DFT results

orthorhombic Ti$_{3}$GeO$_{8}$ in C222, orthorhombic, Sm replacing Ti, 4k position, fractional coordinates 0.25, 0.25, 0.75 by r²SCAN with HSE06 band edges -> emission width at 300 K (electron capture at charge 0) 0.73 eV
BaSr3O4 in Cmmm, Sr vacancy, site 4f at 0.25 0.25 0.5 by r²SCAN with HSE06 band edges (remark: further charges may be stable) -> emission width at 300 K (electron capture at charge -1) 0.50 eV
Lu2Ge2O7 in P-1, Mg on Lu's site, site 2i at 0.23 0.45 0.24 by r²SCAN with HSE06 band edges (remark: further charges may be stable) -> emission width at 300 K (electron capture at charge 0) 0.69 eV
tetragonal Zr$_{3}$Ba$_{4}$O$_{10}$ in I4/mmm, tetragonal, Al replacing Zr, at (0, 0, 0.14) on a 4e lattice site by r²SCAN with HSE06 band edges (remark: further charges may be stable) -> emission width at 300 K (electron capture at charge 0) 0.62 eV
orthorhombic Mg$_{5}$Rb$_{2}$As$_{4}$ in Cmcm, orthorhombic, Cu replacing Mg, Wyckoff site 8g, x = 0.14, y = 0.37, z = 0.25 by r²SCAN+rVV10 with HSE06 band edges (remark: further charges may be stable) -> emission width at 300 K (electron capture at charge 0) 0.27 eV
ferroelectric orthorhombic ZrO$_{2}$, La replacing Zr by r²SCAN with HSE06 band edges -> emission width at 300 K (electron capture at charge 0) 0.73 eV
wadeite (ZrK$_{2}$Si$_{3}$O$_{9}$), Al replacing Si by r²SCAN with HSE06 band edges (remark: further charges may be stable) -> emission width at 300 K (electron capture at charge 0) 0.84 eV
monoclinic Ca$_{4}$SrP$_{8}$ in C2/m, monoclinic, C replacing P, atomic position 4i: 0.45, 0, 0.34 by r²SCAN with HSE06 band edges -> emission width at 300 K (electron capture at charge 0) 0.36 eV
NaCl-type SrO, Na replacing Sr by r²SCAN with HSE06 band edges (remark: further charges may be stable) -> emission width at 300 K (electron capture at charge 0) 0.53 eV
cubic Sc$_{4}$C$_{3}$ in I-43d, cubic, Co replacing Sc by r²SCAN with HSE06 band edges (remark: further charges may be stable) -> emission width at 300 K (electron capture at charge -1) 0.24 eV
monoclinic PdSeO$_{4}$ in C2/c, monoclinic, O vacancy, site (0.18, 0.08, 0.78), multiplicity 8, Wyckoff letter f by r²SCAN with HSE06 band edges (remark: further charges may be stable) -> emission width at 300 K (hole capture at charge -1) 0.44 eV
zinc-blende ZnS in F-43m, Cu on Zn's site by r²SCAN with HSE06 band edges (remark: further charges may be stable) -> emission width at 300 K (electron capture at charge 0) 0.28 eV
ferroelectric LiTaO3 in R3c, Ti on Li's site by r²SCAN with HSE06 band edges -> emission width at 300 K (hole capture at charge +2) 0.71 eV
Lu2O3 in Ia-3, F on O's site by DD-RSH-CAM (remark: further charges may be stable) -> emission width at 300 K (hole capture at charge 0) 0.70 eV
orthorhombic CdK$_{2}$O$_{2}$ in Pbcn, orthorhombic, K vacancy by r²SCAN with HSE06 band edges (remark: further charges may be stable) -> emission width at 300 K (electron capture at charge 0) 0.48 eV
monoclinic NbSr$_{2}$N$_{3}$ in C2/c, monoclinic, N vacancy, site (0.17, 0.34, 0.37), multiplicity 8, Wyckoff letter f by r²SCAN with HSE06 band edges (remark: further charges may be stable) -> emission width at 300 K (electron capture at charge +2) 0.41 eV
huntite CaMg$_{3}$C$_{4}$O$_{12}$, Li replacing Ca by r²SCAN with HSE06 band edges (remark: further charges may be stable) -> emission width at 300 K (electron capture at charge 0) 0.87 eV
alpha-quartz SiO2 in P3221, interstitial Na by r²SCAN with HSE06 band edges (remark: further charges may be stable) -> emission width at 300 K (hole capture at charge 0) 1.16 eV
rhombohedral AlIn$_{3}$O$_{6}$ in R-3, rhombohedral, Al-on-In antisite by r²SCAN with HSE06 band edges (remark: further charges may be stable) -> emission width at 300 K (electron capture at charge +1) 0.66 eV
orthorhombic Ba$_{2}$SiO$_{4}$, Cl replacing O, crystallographic site 4c, frac. coords. [0.19, 0.25, 0.43] by r²SCAN with HSE06 band edges (remark: further charges may be stable) -> emission width at 300 K (hole capture at charge -1) 0.76 eV
rhombohedral Mg$_{2}$BrCl$_{3}$ in R-3m, rhombohedral, Li replacing Mg, 3a site at (0, 0, 0) by r²SCAN+rVV10 with HSE06 band edges (remark: further charges may be stable) -> emission width at 300 K (electron capture at charge 0) 0.71 eV
orthorhombic AlGaZnO$_{4}$ in Imma, orthorhombic, Mg replacing Ga by r²SCAN with HSE06 band edges (remark: further charges may be stable) -> emission width at 300 K (electron capture at charge 0) 0.67 eV
YF3 in P63/m, S on F's site by r²SCAN with HSE06 band edges (remark: further charges may be stable) -> emission width at 300 K (electron capture at charge 0) 0.72 eV
InAl7N8 in Cm, Al vacancy, site 2a at 0.09 0 0.67 by HSE06 -> emission width at 300 K (electron capture at charge -2) 0.57 eV